Computed values

According to r2SCAN, Nb11Al4 in P2/m has a volume of the conventional unit cell (30 atoms) of 522.0 Å³.
At the r2SCAN level, BaMgAu2Sn in F222 shows a volume of the conventional unit cell (Z = 4) of 511.0 Å³ and a volume per atom of 25.55 Å³.
At the PET-OMAD-S (machine-learned potential) level, Ti2HfCN2 in I4/mmm shows a volume of the conventional unit cell (Z = 2) of 124.2 Å³ and a volume per atom of 10.35 Å³.
According to PET-OMat-S (machine-learned potential), MgCdZn2O4 in P4mm (remark: doubtful: it relaxed to a cell whose proportions differ from the given one's by over 8%) has a volume of the conventional unit cell (8 atoms) of 130.4 Å³ and a volume per atom of 16.29 Å³.
At the MACE-MPA-0 (machine-learned potential) level, CaLa2BiO6 in R-3 shows a volume of the conventional unit cell (hexagonal axes) of 506.0 Å³, a number of atoms in the cell of 30 and a volume per atom of 16.87 Å³.
According to r2SCAN+rVV10, SrIn2 in P63/mmc has a volume of the conventional unit cell of 175.1 Å³ and a number of atoms in the cell of 6.
At the rev-vdW-DF2 level, W3SnSe8 in Pmm2 shows a volume of the conventional unit cell (Z = 1) of 272.5 Å³.
According to r2SCAN+U+rVV10, Ni2SnRuO6 in R3 has a volume of the conventional unit cell (hexagonal axes) of 317.7 Å³ and a number of formula units Z of 3.
According to PBEsol, LaSbO4 in I41/a has a volume of the conventional unit cell of 339.5 Å³ and a number of formula units Z of 4.
At the r2SCAN+rVV10 level, Rb6AsI3 in R-3c shows a volume of the conventional unit cell (hexagonal axes, 60 atoms) of 2834 Å³.
According to rev-vdW-DF2, Sn4S3Se5 in P3m1 has a volume of the conventional unit cell of 295.7 Å³ and a number of formula units Z of 1.
According to HSE06, InGa3P2Bi2 in Amm2 has a volume of the conventional unit cell of 433.7 Å³ and a number of formula units Z of 2.